Simulation summary

tetragonal Ca1 Cr1 Li2 O4 (space group I-42m) was studied in HSE06, where its max. abs. magnetic moment per Cr atom (within atomic spheres) equals 1.56 μ_B.
NbSeS (space group R3m) was studied in HSE06, where its max. abs. magnetic moment per Nb atom (within atomic spheres) equals 0.52 μ_B.
Within HSE06, rhombohedral Ba4 Ca1 Mn2 Mo1 O12 (space group R3m) is found to have a max. abs. magnetic moment per Mn atom (within atomic spheres) of 2.57 μ_B.
Within HSE06, orthorhombic Ca2 Cu3 O5 (space group Cmmm) is found to have a max. abs. magnetic moment per Cu atom (within atomic spheres) of 0.67 μ_B.
cubic Co3 Cu4 O12 Y1 (space group Im-3) was studied in HSE06, where its max. abs. magnetic moment per Co atom (within atomic spheres) equals 1.80 μ_B and its max. abs. magnetic moment per Cu atom (within atomic spheres) equals 1.04 μ_B.
orthorhombic Ba2 Bi2 Y1 (space group Ibam) was studied in HSE06, where its max. abs. magnetic moment per Y atom (within atomic spheres) equals 0.34 μ_B.
Sr(O2)Br2 (space group C2/m) was studied in HSE06, where its max. abs. magnetic moment per O atom (within atomic spheres) equals 0.56 μ_B.
CrTi2F9 (space group C2) was studied in HSE06, where its max. abs. magnetic moment per Cr atom (within atomic spheres) equals 2.40 μ_B and its max. abs. magnetic moment per Ti atom (within atomic spheres) equals 0.71 μ_B.